Ga4As3Sb (Pm) by DFT-PBEsol => volume of the conventional unit cell (8 atoms) 192.7 Å³, volume per atom 24.09 Å³
BPSi2 (No. 122) by DFT-r2SCAN => volume of the conventional unit cell (16 atoms) 242.9 Å³, volume per atom 15.18 Å³
silver gallium selenide (No. 115) by r2SCAN+D4 => volume of the conventional unit cell 97.93 Å³, number of atoms in the cell 4, volume per atom 24.48 Å³
HoCuPb (P63/mmc) by DFT-r2SCAN => volume of the conventional unit cell (Z = 2) 132.7 Å³, volume per atom 22.12 Å³
B3KNa2O6 (No. 14) by DFT-r2SCAN => volume of the conventional unit cell (Z = 4) 568.3 Å³
HfO9Sr3Ta2 (No. 164) by MACE-MPA-0 (machine-learned potential) => volume of the conventional unit cell (Z = 1) 204.6 Å³, volume per atom 13.64 Å³
GeO4Si (No. 113) by MACE-MPA-0 (machine-learned potential) => volume of the conventional unit cell 106.4 Å³, number of atoms in the cell 12, volume per atom 8.864 Å³
MgO6Sc2Sn (No. 187) by SG4 => volume of the conventional unit cell (Z = 1) 119.5 Å³, volume per atom 11.95 Å³
La4Ge3 (I-43d) by r2SCAN+rVV10 => volume of the conventional unit cell (Z = 4) 816.2 Å³
SrCa2GeI2 (Fddd) by r2SCAN+rVV10 => volume of the conventional unit cell (Z = 16) 3318 Å³, volume per atom 34.56 Å³
Ni5Pd (P4/mmm) by DFT-HSE06 => volume of the conventional unit cell 71.23 Å³, number of atoms in the cell 6, volume per atom 11.87 Å³
Ni3PtGeSi3 (Pm) by PET-OMat-S (machine-learned potential) => volume of the conventional unit cell (8 atoms) 106.8 Å³
Ruddlesden-Popper barium orthostannate by MS1 => volume of the conventional unit cell 232.5 Å³, number of atoms in the cell 14, volume per atom 16.61 Å³
calcium monosilicide (No. 62) by DFT-r2SCAN => volume of the conventional unit cell (8 atoms) 189.5 Å³
SrSiH8 (I-4m2) by DFT-PBE => volume of the conventional unit cell (Z = 2) 195.2 Å³
La3ScSr3Te8 (No. 166) by r2SCAN+rVV10 => volume of the conventional unit cell (hexagonal axes) 1640 Å³, number of atoms in the cell 45
Al2CsCuTe4 (No. 40) by r2SCAN+rVV10 => volume of the conventional unit cell (Z = 4) 1053 Å³
Li2BrCl (Imma) by DFT-PBEsol => volume of the conventional unit cell 577.4 Å³, number of atoms in the cell 32
AlO6SrTiY (No. 146) by DFT-r2SCAN => volume of the conventional unit cell (hexagonal axes) 331.2 Å³, number of atoms in the cell 30
Co2Ni5Pd2 (No. 12) by EAM (force field) => volume of the conventional unit cell 215.3 Å³, number of formula units Z 2, volume per atom 11.96 Å³
Rb3AcPu2Te6 (C2/m) by r2SCAN+rVV10 => volume of the conventional unit cell 961.4 Å³, number of atoms in the cell 24
barium titanium selenide (No. 38) by DFT-PBE => volume of the conventional unit cell 267.9 Å³, number of formula units Z 2
Ge3Si (No. 12) by DFT (LDA) => volume of the conventional unit cell 349.3 Å³, number of atoms in the cell 16
Zr6C3Bi2H4 (No. 166) by DFT-r2SCAN => volume of the conventional unit cell (hexagonal axes) 669.1 Å³, number of atoms in the cell 45
Ir8La3Sc (No. 160) by DFT-r2SCAN => volume of the conventional unit cell (hexagonal axes, Z = 3) 665.6 Å³
barium trisulfide (No. 113) by AM05 => volume of the conventional unit cell 193.5 Å³, number of atoms in the cell 8, volume per atom 24.19 Å³
Al6MoW2 (No. 21) by r2SCAN+rVV10 => volume of the conventional unit cell 271.2 Å³, number of formula units Z 2
aluminum nitride by PBE+D3(BJ) => volume of the conventional unit cell 41.56 Å³, number of atoms in the cell 4
CuMg2Zr (No. 139) by DFT-r2SCAN => volume of the conventional unit cell 306.4 Å³, number of atoms in the cell 16, volume per atom 19.15 Å³
MnCo5Sb (P4/mmm) by MACE-MPA-0 (machine-learned potential) => volume of the conventional unit cell 91.08 Å³, number of formula units Z 1
Cd3Ti5 (No. 65) by DFT-PBEsol => volume of the conventional unit cell 280.6 Å³, number of formula units Z 2
Br6GaIn2Na (No. 148) by DFT-r2SCAN => volume of the conventional unit cell (hexagonal axes) 929.7 Å³, number of atoms in the cell 30